At the DFT-PBEsol level, HfTi2Ir9 in P-3m1 shows a directionally averaged linear coefficient of thermal expansion (CTE) at 300 K of 6.560 ppm/K, a Grüneisen coefficient at a temperature of 300 K of 2.277, a heat capacity Cp at 300 K of 294.1 J/(mol K) and a standard entropy at 298.15 K of 406.7 J/(mol K).
According to DFT (r2SCAN), Ag3TiBr2F6 in C2/m has an energy above the convex hull of 13 meV per atom, an E_coh of 3.79 eV per atom, a density of states at the Fermi level of 0.41 per eV per atom, an unrenormalised electronic heat capacity coefficient of 11.6 mJ/(mol K²) and a calculated density of 5.18 g/cm3.
According to DFT (r2SCAN), IrZn2Ga in P63/mmc has an energy above the convex hull of 28 meV per atom, an E_coh of 3.55 eV per atom, a density of states at the Fermi level of 0.46 per eV per atom, an unrenormalised electronic heat capacity coefficient of 4.32 mJ/(mol K²), a calculated density of 10.62 g/cm3 and a formation energy with SOC of -0.321 eV per atom.
According to PBEsol+DMFT, HfTiIr2Zn2Ga2 in P-4m2 has an electronic specific-heat coefficient γ of 0.872 mJ/(mol K²).
According to DFT (r2SCAN), Rb8Au3O2 in P-1 has an energy above the convex hull of 57 meV per atom, an E_coh of 2.28 eV per atom, a density of states at the Fermi level of 0.22 per eV per atom, an unrenormalised electronic heat capacity coefficient of 6.6 mJ/(mol K²), a calculated density of 4.96 g/cm3 and a formation energy with SOC of -0.576 eV per atom.
At the PBEsol+DMFT level, Co8NiIr in P3m1 shows an electronic specific-heat coefficient γ of 150.4 mJ/(mol K²).
According to PBEsol+DMFT, Ti3In in P4/mmm has an electronic specific-heat coefficient γ of 20.404 mJ/(mol K²).
According to r2SCAN+U, Sr5Ca3Mn7FeO24 in Cm has an energy above the convex hull of 43 meV per atom, a density of states at the Fermi level of 0.06 per eV per atom, an unrenormalised electronic heat capacity coefficient of 5.2 mJ/(mol K²) and a calculated density of 5.31 g/cm3.
At the DFT (r2SCAN) level, Sr2AgSn6 in Amm2 shows an energy above the convex hull of 55 meV per atom, an E_coh of 3.24 eV per atom, a density of states at the Fermi level of 0.37 per eV per atom, an unrenormalised electronic heat capacity coefficient of 7.83 mJ/(mol K²), a calculated density of 6.24 g/cm3 and a formation energy with SOC of -0.354 eV per atom.
According to DFT (r2SCAN), Sc2WMn5B2 in P4/mbm has an energy above the convex hull of 107 meV per atom, an E_coh of 4.67 eV per atom, a density of states at the Fermi level of 0.49 per eV per atom, an unrenormalised electronic heat capacity coefficient of 11.5 mJ/(mol K²), a calculated density of 7.37 g/cm3 and a formation energy with SOC of -0.210 eV per atom.
At the DFT (r2SCAN) level, Co4GaS8 in F-43m shows an energy above the convex hull of 42 meV per atom, an E_coh of 4.01 eV per atom, a density of states at the Fermi level of 0.77 per eV per atom, an unrenormalised electronic heat capacity coefficient of 23.7 mJ/(mol K²) and a calculated density of 4.31 g/cm3.
According to DFT (r2SCAN), NiCuIn4 in I4/mcm has an energy above the convex hull of 63 meV per atom, an E_coh of 3.10 eV per atom, a density of states at the Fermi level of 0.36 per eV per atom, an unrenormalised electronic heat capacity coefficient of 5.10 mJ/(mol K²) and a calculated density of 8.33 g/cm3.
At the PBEsol+DMFT level, W2V2S5Te3 in Pm shows an electronic specific-heat coefficient γ of 20.51 mJ/(mol K²).
At the PBEsol+DMFT level, VMoSSe3 in P3m1 (with the lattice vectors of NbMoSSe3) shows an electronic specific-heat coefficient γ of 15.714 mJ/(mol K²).
At the DFT (r2SCAN) level, Mn2TiAl in P4/mmm shows an energy above the convex hull of 17 meV per atom, an E_coh of 3.97 eV per atom, a density of states at the Fermi level of 0.39 per eV per atom, an unrenormalised electronic heat capacity coefficient of 3.68 mJ/(mol K²) and a calculated density of 5.20 g/cm3.
According to PBEsol+DMFT at 600 K with a fixed double counting, paramagnetic, B20 CoSi in P213 (double counting: fixed, bands: pbesol, kelvin: 600) has a PM-state E_gap (DMFT) of 0.0 eV, a DMFT mass enhancement of 1.32, a γ_DMFT per f.u. of 1.0 mJ/(mol K²), a largest persistent on-site moment along one axis in the paramagnetic DMFT solution of 0.08 μ_B and a maximum DMFT instantaneous local moment √⟨m_z²⟩ of 1.32 μ_B. In the lab, CoSi (P213) shows a Sommerfeld coefficient of 1.3 mJ/(mol K²).
At the DFT (r2SCAN) level, Pt3Zn2Al in P-3m1 shows an energy above the convex hull of 65 meV per atom, an E_coh of 4.66 eV per atom, a density of states at the Fermi level of 0.39 per eV per atom, an unrenormalised electronic heat capacity coefficient of 5.58 mJ/(mol K²), a calculated density of 14.45 g/cm3 and a formation energy with SOC of -0.696 eV per atom.
According to PBEsol+DMFT, RuGeSi in P4/nmm has an electronic specific-heat coefficient γ of 2.325 mJ/(mol K²).
At the r2SCAN+U+rVV10 level, Rb3Cr2Cl7 in I4/mmm shows an energy above the convex hull of 9 meV per atom, a density of states at the Fermi level of 0.15 per eV per atom, an unrenormalised electronic heat capacity coefficient of 4.3 mJ/(mol K²) and a calculated density of 3.20 g/cm3.
At the r2SCAN+rVV10 level, Pd2Te3 in P-3m1 shows a vibrational entropy S_vib at T = 50 K of 33.5 J/(mol K), a vibrational entropy S_vib at T = 100 K of 90.0 J/(mol K), a vibrational entropy S_vib at T = 200 K of 166.5 J/(mol K), a vibrational entropy S_vib at T = 298 K of 214.5 J/(mol K), a vibrational entropy S_vib at T = 600 K of 300.5 J/(mol K) and a vibrational entropy S_vib at T = 1000 K of 364.0 J/(mol K).
At the r2SCAN+rVV10, harmonic, at constant volume level, Sc4AsTe3 in P63/mmc shows a harmonic heat capacity CV at 298 K (r2SCAN) of 188.8 J/(mol K).
According to PBEsol+DMFT, Sc2TiO in P63/mmc has an electronic specific-heat coefficient γ of 9.500 mJ/(mol K²).
According to PBEsol+DMFT, Zr2NbSb in P4/mmm has an electronic specific-heat coefficient γ of 6.280 mJ/(mol K²).
At the r2SCAN+rVV10 level, amorphous In-Zn-O (cation ratio In:Zn = 69:31) (remark: a learned potential made the glass) shows a S_vib(300 K) of 2.75 k_B per atom and a vibrational zero-point energy of 58.5 meV per atom.